Simulation summary

NaHf2N3 (P-3m1)
functional: DFT-r2SCAN
unit cell volume: 74.89 Å³
number of atoms in the cell: 6

Mn5SbAs4 (Immm)
functional: DFT-HSE06
unit cell volume (20 atoms): 388.4 Å³

MoTaNbAl9 (Fmm2)
functional: DFT-r2SCAN
conventional cell volume: 740.1 Å³
number of formula units Z: 4

Cs2SiCl5Br (I4mm)
functional: DFT-HSE06
cell volume V: 581.3 Å³
number of formula units Z: 2
volume per atom: 32.30 Å³